formula  space group  method  result
cubic Si (silicon)  Ia-3  modified Tersoff (force field)  cell volume V 289.7 Å³; number of atoms in the cell 16
orthorhombic Au2Cu3NiIn2  Amm2  HSE12+SOC  volume of the conventional unit cell 246.6 Å³; number of atoms in the cell 16; volume per atom 15.41 Å³
tetragonal LiCuAlGaSe4  I-4  r2SCANh  unit cell volume (Z = 2) 353.7 Å³
tetragonal InGa3Te4  I-42m  PBE  volume of the conventional unit cell (16 atoms) 478.6 Å³; volume per atom 29.91 Å³
RbPaN2  R-3m  r²SCAN  unit cell volume (hexagonal axes) 227.0 Å³; number of atoms in the cell 12; volume per atom 18.92 Å³
bcc chromium  -  PBEsol  unit cell volume 22.24 Å³; number of atoms in the cell 2
monoclinic RhNiSi3Ge  P21/m  PBEsol  volume of the unit cell (Z = 2) 174.4 Å³; volume per atom 14.54 Å³
tetragonal NaGaGeS4  I-4  HSE06  unit cell volume (Z = 2) 342.1 Å³; volume per atom 24.44 Å³
cubic SiSe (silicon monoselenide)  Fm-3m  rev-vdW-DF2  conventional cell volume 163.4 Å³; number of formula units Z 4
cubic Pt6ZnSb  Fm-3m  HSE06  volume of the unit cell 496.7 Å³; number of formula units Z 4
orthorhombic BaCaMg4Bi4  Cmmm  HSE06  cell volume 620.9 Å³; number of formula units Z 2; volume per atom 31.05 Å³
orthorhombic BAl2P3  Immm  rev-vdW-DF2  volume of the unit cell 169.6 Å³; number of formula units Z 2; volume per atom 14.13 Å³
YRuO3  Pnma  PBEsol  unit cell volume 223.3 Å³; number of atoms in the cell 20
monoclinic Bi2Mg8O11  P21  r2SCAN+U  cell volume V (Z = 2) 469.1 Å³; volume per atom 11.17 Å³
monoclinic AgCu4NiSn2  Pm  MACE-MPA-0 (machine-learned potential)  volume of the conventional unit cell 119.6 Å³; number of formula units Z 1
orthorhombic Y2S2BrI  Pmm2  PET-OMat-S+D3(BJ) (machine-learned potential)  cell volume 185.2 Å³; number of formula units Z 1
monoclinic Zn3Sb6SeS2  Cm  r2SCAN+D3(BJ)  volume of the unit cell 666.5 Å³; number of formula units Z 2
rhombohedral Th2TlSb  R-3m  LDA  unit cell volume (hexagonal axes, Z = 3) 370.8 Å³
tetragonal IrPd  P4/mmm  PET-OMAD-S (machine-learned potential)  unit cell volume (Z = 1) 28.39 Å³
6H-barium ruthenate  -  r²SCAN  unit cell volume (30 atoms) 403.5 Å³
cubic MnNi7  Im-3m  MEAM (force field)  conventional cell volume 177.5 Å³; number of atoms in the cell 16
tetragonal YInAl2  P4/mmm  r²SCAN  volume of the conventional unit cell (4 atoms) 83.36 Å³
tetragonal Mg3YAu4  P4/mmm  PBEsol  unit cell volume (8 atoms) 150.2 Å³
monoclinic AsSe2  C2/m  PET-MAD-S 1.6+D3(BJ) (machine-learned potential)  unit-cell volume 301.6 Å³; number of formula units Z 4